PBEsol+U+SOC gives LaZnSn₂ in P4/nmm a computed band gap of 0.00 eV.
r²SCAN predicts that Li₅AuTa₂Te₈ in P-42m has a formation energy of -0.71 eV/atom.
r²SCAN gives Ni₇As in Fm-3m a nearest neighbours (Ni–As) of 2.49 Å and a nearest neighbours (Ni–Ni) of 2.49 Å.
r²SCAN predicts that Sr₂CuAg₃ in Fmmm has a states at the Fermi level per eV per atom of its element (Sr 4d) of 0.42, a states at the Fermi level per eV per atom of its element (Cu 3d) of 0.051 and a states at the Fermi level per eV per atom of its element (Ag 4d) of 0.026.